Simulation summary

- SrAg2SiS4 (I222), H_i defect, at the chemical potential limit most favorable to the defect: r²SCAN with HSE06 band edges formation energy with Fermi level in mid gap 1.51 eV
- indium titanate (In2TiO5) (Pnma), H_i defect, at the chemical potential limit most favorable to the defect: r²SCAN with HSE06 band edges formation energy with Fermi level in mid gap 0.00 eV
- MgMo3S4 (P-1), interstitial H, in the growth that favours it most: r²SCAN with HSE06 band edges formation energy with Fermi level in mid gap 1.52 eV
- Y(CN2)F (P21/m), S on F's site, in equilibrium with the phases into which the crystal would decompose: r²SCAN with HSE06 band edges (remark: further charges may be stable) formation energy with Fermi level in mid gap 2.23 eV
- clinopyroxene CaMgGe2O6, V_Ca defect, at the chemical potential limit most favorable to the defect: r²SCAN with HSE06 band edges formation energy with Fermi level in mid gap 2.03 eV
- zinc-blende GeSi, F_Ge defect, at the chemical potential limit most favorable to the defect: r²SCAN with HSE06 band edges formation energy with Fermi level in mid gap 3.92 eV
- Ca5ZnO6 (C2/m), N on O's site, site 8j at 0.24 0.34 0.75, in the growth that favours it most: r²SCAN with HSE06 band edges (remark: further charges may be stable) formation energy with Fermi level in mid gap 2.81 eV
- orthorhombic GeS2 (Fdd2), Sb on Ge's site, site 16b at 0.12 0.11 0.27, in the growth that favours it most: r²SCAN+rVV10 with HSE06 band edges formation energy with Fermi level in mid gap 1.31 eV
- SnS2 (R-3m), Sb on Sn's site, site 3a at 0 0 0, in the growth that favours it most: r²SCAN+rVV10 with HSE06 band edges formation energy with Fermi level in mid gap 0.18 eV
- magnesium germanium nitride (MgGeN2) (Cm), Co_Mg defect, 2a position, fractional coordinates 0, 0, 0, equilibrated with the crystal's decomposition phases: r²SCAN with HSE06 band edges (remark: further charges may be stable) formation energy with Fermi level in mid gap 1.62 eV
- NbS3 (P21/c), As on S's site, site 4e at 0.13 0.07 0.92, in the growth that favours it most: r²SCAN+rVV10 with HSE06 band edges formation energy with Fermi level in mid gap 0.81 eV
- BeGeAs2 (I-42d), As_i defect, at the chemical potential limit most favorable to the defect: r²SCAN with HSE06 band edges formation energy with Fermi level in mid gap 3.86 eV